{"formula": "LuOs2", "sg": "P6_3/mmc, #194", "xc": "r²SCAN", "DOS(EF) (with SOC) [per eV per atom]": 0.95, "spin-orbit-corrected cohesive energy E_coh [eV/atom]": 7.03}
{"formula": "Bi7Sb", "sg": "Cm, #8", "xc": "r2SCAN+rVV10", "DOS(EF) (with SOC) [per eV per atom]": 0.03}
{"formula": "MgSn3Te4", "sg": "P4/mmm, #123", "xc": "r2SCAN+rVV10", "DOS(EF) (with SOC) [per eV per atom]": 0.005}
{"formula": "CLa3Te", "sg": "P2_1/m, #11", "xc": "r2SCAN+rVV10", "DOS(EF) (with SOC) [per eV per atom]": 0.52}
{"formula": "SeTe5Y6", "sg": "C2/m, #12", "xc": "r2SCAN+rVV10", "DOS(EF) (with SOC) [per eV per atom]": 0.29}
{"formula": "Au5Si", "sg": "P1", "xc": "r²SCAN", "DOS(EF) (with SOC) [per eV per atom]": 0.24}
{"formula": "AuCu5Ge", "sg": "Cmmm, #65", "xc": "r²SCAN", "DOS(EF) (with SOC) [per eV per atom]": 0.37}
{"formula": "Ba2CuPtZn6", "sg": "R-3m, #166", "xc": "r²SCAN", "DOS(EF) (with SOC) [per eV per atom]": 0.51}
{"formula": "Co4Ni15W", "sg": "P4/mmm, #123", "xc": "r²SCAN", "DOS(EF) (with SOC) [per eV per atom]": 1.08, "spin-orbit-corrected cohesive energy E_coh [eV/atom]": 4.71}
{"formula": "AsPdSn", "sg": "F-43m, #216", "xc": "r²SCAN", "DOS(EF) (with SOC) [per eV per atom]": 0.59}
{"formula": "Au2NiTa", "sg": "P4mm, #99", "xc": "r²SCAN", "DOS(EF) (with SOC) [per eV per atom]": 0.63}